We ran r2SCAN+rVV10 on CH4O7P2Pu (P-1) and found that its effective density of valence states at 300 K is 6.2e+20 per cm³, its distance to the next valence band of its spin is 0.00 eV and its distance to the valence top of the other spin is 0.73 eV.

We ran PBE0 on a H–H defect pair (H_{i}–H_{i}) in sinoite (Si2N2O) (remark: the host may rearrange around H_i–H_i(-2)) and found that its binding energy (positive if they attract) (H_i(-1) + H_i(-1) → H_i–H_i(-2)) is -0.13 eV.

When Au4Pd5Ti (C2/m) is calculated with DFT (r2SCAN), the calculated band gap is 0.00 eV.

We ran r2SCAN+rVV10 on rhombohedral TiBaO3 (+1.6% equibiaxial strain in (0001)) and found that its energy relative to the unstrained cell is 6.679 meV/atom and its mean in-plane stress, positive in tension is 4.994 GPa.

We ran DFT (r2SCAN) on CoNi (P-6m2) and found that its net moment is 1.28 μB/atom. Experimentally, Co0.5Ni0.5 (alloy, Fm-3m) has a saturation moment per atom of 1.14 μB.

When U2RuGa8 (P4/mmm) is calculated with DFT (r2SCAN), the energy of formation is -0.43 eV/atom.

When TlNbO3 (R-3) is calculated with r2SCAN+rVV10, the energy above hull is 18 meV/atom, the cohesive energy is 5.88 eV/atom, the density is 6.92 g/cm³ and the formation energy with spin-orbit coupling is -2.308 eV/atom.

When β-SeCl4 is calculated with r2SCAN+D4, the energy of formation is -0.50 eV/atom. When it is measured, the formation enthalpy is -188.4 kJ/mol, or -0.3905 eV/atom (298 K).